| crystal | symmetry | case | functional | result |
|---|---|---|---|---|
| tetragonal Sr4PtAs2 | I-42d | - | r²SCAN | D_calc 5.57 g/cm³; energy relative to the most stable decomposition products 22 meV/atom; cohesive energy of the solid 3.86 eV per atom |
| monoclinic WCr3P6Sb2 | Cm | - | r²SCAN | volume 15.1 Å³/atom |
| rhombohedral Cd4SnS3Te2 | R3m | - | r²SCAN | density of electronic states g(E) within roughly 0.2 eV on either side of the Fermi level 0.155 states/eV per atom |
| zinc-blende cobalt mononitride | - | -3% uniaxial deformation along [110] | PBEsol | volume 9.2 Å³/atom |
| rhombohedral Si5C3 | R3m | +1% uniaxial deformation along [0001] | MACE-MPA-0 (machine-learned potential) | minimum optical phonon frequency ω_min at the Γ point (imaginary modes negative) 93.37 1/cm |
| monoclinic AgRhSe4 | P2/m | - | r²SCAN | bulk modulus K 48 GPa |
| U2Ni3Al | P63/mmc | - | r²SCAN | density of electronic states g(E) within roughly 0.4 eV on either side of the Fermi level 1.142 states/eV per atom; electron spin polarization in an energy window around E_F 14.51 %; largest on-site spin moment 1.283 Bohr magnetons |
| tetragonal Y4AgZn | P4/mmm | - | PBEsol | E_form -0.21 eV per atom |